rhombohedral Al4ZnAs4Se (R3m, No. 160), free holes by HSE06 + spin-orbit coupling → Seebeck coefficient at 300 K (doping 1e+18 per cm³) 432 μV/K, Seebeck coefficient at 300 K (doping 1e+19 per cm³) 240 μV/K, Seebeck coefficient at 300 K (doping 1e+20 per cm³) 97 μV/K, Seebeck coefficient at 300 K (doping 1e+21 per cm³) 39 μV/K
(10-11)-oriented hexagonal MgRbCl3 surface (P63/mmc, No. 194), Rb (out of RbCl) termination above RbCl3, RbCl and Mg and, on the other side, Cl (out of RbCl) termination above Mg, 2 Cl, Mg, RbCl3, Mg, 2 Cl, Mg, RbCl and RbCl3 by r2SCAN+rVV10 → mean surface energy 0.38 J/m², filled surface states above valence top 0.56 eV, empty surface states below conduction bottom 0.39 eV, mean tensile surface stress averaged over directions 0.1 N/m
film of R-3m RbHoO2(10-14) on P2/c Lu2WO6(001) by r2SCAN+rVV10 with HSE06 band edges (remark: 4f levels left out) → valence offset (film less substrate) -0.01 eV, conduction offset (film less substrate) 0.31 eV
tetragonal Ga5CoHo (P4/mmm, No. 123) by r2SCAN meta-GGA → unscreened plasma energy of free electrons 4.82 eV, least unscreened plasma energy over polarisations 3.68 eV, lowest plasmon 14.97 eV, sunlight absorbed by an opaque piece 41 %, daylight through a 10 nm film 16 %, width of hyperbolic range 0.00 eV
monoclinic AlGa3As4 (Cm, No. 8) by r2SCAN meta-GGA → volume 22.8 Å³/atom
rhombohedral HfNCl (R-3m, No. 166), free holes by HSE06 + spin-orbit coupling → Seebeck coefficient at 300 K (doping 1e+18 per cm³) 500 μV/K, Seebeck coefficient at 300 K (doping 1e+19 per cm³) 305 μV/K, Seebeck coefficient at 300 K (doping 1e+20 per cm³) 129 μV/K, Seebeck coefficient at 300 K (doping 1e+21 per cm³) 31 μV/K
monoclinic Cu3V4Sc2C3 (C2/c, No. 15) by r2SCAN meta-GGA → field gradient Vzz (Sc) 2.31 ×10²¹ V/m², field gradient's asymmetry (Sc) 0.43, quadrupole coupling size (Sc) 12.3 MHz, highest NQR line (Sc) 2.59 MHz
amorphous As27Te29Se17S27 (at.%) by r2SCAN+rVV10 (remark: a learned potential made the glass; this method failed its lab check; its conductivities tend to be low) → Allen-Feldman thermal conductivity at 300 K 0.135 W/(m K), thermal diffusivity at 300 K 0.104 mm²/s
hexagonal Ir3LaB2 (P6/mmm, No. 191) by r2SCAN meta-GGA → resistivity at 300 K (a) 63 μΩ cm, resistivity at 300 K (c) 37 μΩ cm
orthorhombic MoTh3N6 (Cmc21, No. 36) by r2SCAN meta-GGA → distance to the next valence band 0.12 eV
CuGa0.767Sc0.233O2 (R-3m, No. 166), chemically disordered alloy by HSE06 hybrid DFT → calculated band gap 2.72 eV
P63/mmc WSe2(0001)/P63mc ZnO(0001)A by r2SCAN+rVV10 → work of separation 0.58 J/m², shortest distance across 2.75 Å, interface dipole -0.66 eV
chalcopyrite CdSiAs2 by HSE06 hybrid DFT (remark: without LO-TO splitting) → highest zone-center phonon 395 cm-1
LaPtAs (P63/mmc) by r2SCAN meta-GGA → wavelength (dip in reflectance) 460 nm, reflectance (dip in reflectance) 37 %
trigonal Al6CoNiPt2 (P3m1, No. 156) by r2SCAN+rVV10 → formation energy -0.75 eV/atom
triclinic C28H32NiP2S2 (P-1, No. 2) by HSE06 hybrid DFT → calculated band gap 3.29 eV
trigonal PbTl2Cl6 (P-3m1, No. 164) by HISS+SOC → lowest optical phonon at the zone centre (negative if imaginary) -28.73 cm⁻¹
monoclinic PtLaO3 (P21/m, No. 11) by HSE06 hybrid DFT → sizes of the largest moments within atomic spheres (Pt) 0.43 μB, sizes of the largest moments within atomic spheres (O) 0.14 μB
trigonal Ga2Au2ScLa (P-3m1, No. 164) by r2SCAN meta-GGA → interband ε2 (0.5 eV) 15, interband ε2 (0.75 eV) 26, interband ε2 (1 eV) 26, interband ε2 (1.25 eV) 30, interband ε2 (1.5 eV) 24, interband ε2 (2 eV) 16
Y3Ga12Al (P4/mmm) by r2SCAN meta-GGA → volume 18.7 Å³/atom
TiMo2S4Se2 (P-3m1) by HSE06 hybrid DFT → density of states within about 0.2 eV of the Fermi level 0.255 states/eV per atom
VWCoIr (Pmmm) by r2SCAN meta-GGA → states at Fermi level with spin-orbit coupling 0.75 per eV per atom, cohesive energy with spin-orbit coupling 6.00 eV/atom
trigonal La2NOCl (P3m1, No. 156) by r2SCAN meta-GGA → lowest optical phonon at the zone centre (negative if imaginary) 107.1 cm⁻¹
(102)-oriented tetragonal Sn2RbBr5 surface (I4/mcm, No. 140), Sn termination above Br, from the bulk band edges by r2SCAN+rVV10 → surface ionization energy 6.04 eV